{"compound": "CuV8O20", "space_group": "Amm2", "method": "DFT-r2SCAN", "cell volume V [Å³]": 753.4, "number of formula units Z": 2}
{"compound": "TlAg₃O₃", "space_group": "#167", "method": "DFT-r2SCAN", "cell volume V (hexagonal axes, Z = 6) [Å³]": 698.9}
{"compound": "GeSiO₄", "space_group": "#14", "method": "DFT-PBE", "cell volume V [Å³]": 106.4, "number of formula units Z": 2, "volume per atom [Å³]": 8.863}
{"compound": "SrPt₄Ga₂", "space_group": "#136", "method": "DFT-r2SCAN", "cell volume V (Z = 2) [Å³]": 247.9, "volume per atom [Å³]": 17.70}
{"compound": "BaMgBiH", "space_group": "#129", "method": "DFT-HSE06", "cell volume V [Å³]": 211.9, "number of formula units Z": 2}
{"compound": "Ti₄WIn₃", "space_group": "#123", "method": "PET-OMat-S (machine-learned potential)", "cell volume V [Å³]": 149.3, "number of atoms in the cell": 8, "volume per atom [Å³]": 18.66}
{"compound": "Fe₂CoB₂", "space_group": "#127", "method": "DFT-PBEsol", "cell volume V [Å³]": 82.61, "number of atoms in the cell": 10, "volume per atom [Å³]": 8.261}
{"compound": "B₃PAsSb", "space_group": "#156", "method": "sX-LDA", "cell volume V [Å³]": 83.01, "number of atoms in the cell": 6, "volume per atom [Å³]": 13.84}
{"compound": "Mn₁₅Si₁₇O₄₈", "space_group": "#1", "method": "r2SCAN+U", "cell volume V (Z = 1) [Å³]": 928.0, "volume per atom [Å³]": 11.60}
{"compound": "TiNbTaAl5", "space_group": "P4/mmm", "method": "DFT-PBE", "cell volume V [Å³]": 131.5, "number of atoms in the cell": 8}
{"compound": "BaBi2O4", "space_group": "C2/m", "method": "DFT-HSE06", "cell volume V [Å³]": 633.6, "number of formula units Z": 4, "volume per atom [Å³]": 22.63}
{"compound": "SrCaF4", "space_group": "Imma", "method": "DFT-PBEsol", "cell volume V [Å³]": 703.0, "number of atoms in the cell": 48}
{"compound": "CaRhIr", "space_group": "Imma", "method": "DFT-r2SCAN", "cell volume V [Å³]": 212.2, "number of formula units Z": 4}
{"compound": "2H epsilon-GaSe", "method": "PBE+D3(BJ)", "cell volume V (Z = 4) [Å³]": 195.4}
{"compound": "Ba₂YInSe₅", "space_group": "#36", "method": "BEEF-vdW", "cell volume V [Å³]": 1129, "number of atoms in the cell": 36}
{"compound": "barite-type BaSeO₄", "method": "DFT-HSE06", "cell volume V (24 atoms) [Å³]": 386.6}
{"compound": "fcc Fe", "method": "DFT-PBE", "remark": "not the ground state", "cell volume V (4 atoms) [Å³]": 42.15}
{"compound": "RbAgS", "space_group": "#194", "method": "r2SCAN+rVV10", "cell volume V [Å³]": 157.7, "number of atoms in the cell": 6, "volume per atom [Å³]": 26.28}
{"compound": "La₂In₂TeSe₃", "space_group": "#6", "method": "r2SCAN+SOC", "cell volume V [Å³]": 222.9, "number of formula units Z": 1, "volume per atom [Å³]": 27.86}
{"compound": "columbite-type MgNb₂O₆", "method": "r2SCAN+D3", "cell volume V (Z = 4) [Å³]": 404.3, "volume per atom [Å³]": 11.23}
{"compound": "NaSr2AsCl2", "space_group": "P-6m2", "method": "DFT-r2SCAN", "cell volume V [Å³]": 178.3, "number of atoms in the cell": 6}
{"compound": "cubic SrHfO3", "space_group": "Pm-3m", "method": "SevenNet-l3i5+D3(BJ) (machine-learned potential)", "cell volume V (Z = 1) [Å³]": 69.89}
{"compound": "Pd3Ag3Sn2", "space_group": "R-3m", "method": "DFT-PBE", "cell volume V (hexagonal axes, 24 atoms) [Å³]": 432.5}
{"compound": "Ti6CSe2", "space_group": "C2/m", "method": "DFT-r2SCAN", "cell volume V [Å³]": 266.8, "number of atoms in the cell": 18}